r²SCAN+rVV10 predicts that P21/m PbTi3O7(100) on I41/amd TiO2(101) has an ideal work of separation of 0.893 J/m^2, a shortest distance across the interface of 1.89 angstrom and an interface dipole Δ of -1.29 eV.